Simulation summary

BEEF-vdW predicts that Sc2AgGa2 in #127 has a unit-cell volume of 194.7 Å³ and a number of atoms in the cell of 10. HSE06 predicts that Pb6HfO8 in #225 has a unit-cell volume (60 atoms) of 1081 Å³. r²SCAN predicts that Sc3Ru2Zn in #123 has a cell volume of 102.5 Å³, a number of atoms in the cell of 6 and a volume per atom of 17.09 Å³. rVV10 gives TiSnS3Se in #8 a cell volume (12 atoms) of 274.8 Å³. r²SCAN gives Y2ScMgO in #123 a unit cell volume of 105.4 Å³ and a number of formula units Z of 1. r²SCAN predicts that Sc4Hf3ZrFe16 in R3m has a unit cell volume (hexagonal axes, 72 atoms) of 1048 Å³. r²SCAN predicts that Cs3Na2ScF9 in #164 has a unit cell volume (Z = 1) of 261.3 Å³. r²SCAN predicts that InNpO4 in #65 has a volume of the unit cell of 164.8 Å³ and a number of formula units Z of 2. PBEsol predicts that Ga5P4As in #44 has a volume of the conventional unit cell of 411.8 Å³, a number of atoms in the cell of 20 and a volume per atom of 20.59 Å³. HSE06 predicts that BaBiPdNbO6 in #146 has a unit cell volume (hexagonal axes, Z = 3) of 432.9 Å³ and a volume per atom of 14.43 Å³. r²SCAN gives LiCoRuO4 in #74 a volume of the conventional unit cell of 284.2 Å³ and a number of atoms in the cell of 28. HSE06+D3 predicts that platinum dioxide in #162 has a conventional cell volume of 92.52 Å³ and a number of atoms in the cell of 9.